Computed values

LuCuPF (R3m)
functional: PBE
volume of the conventional unit cell (hexagonal axes, 12 atoms): 187.9 Å³
volume per atom: 15.66 Å³

cubic FeSi (Pm-3m, #221)
functional: MS-PBEl
conventional cell volume (Z = 1): 20.46 Å³
volume per atom: 10.23 Å³

cubic BeHg3S4 (P-43m, #215)
functional: PBEsol
volume of the conventional unit cell: 175.5 Å³
number of formula units Z: 1
volume per atom: 21.94 Å³

defect pyrochlore NaSbO3
functional: r²SCAN+rVV10
cell volume V: 1073 Å³
number of atoms in the cell: 80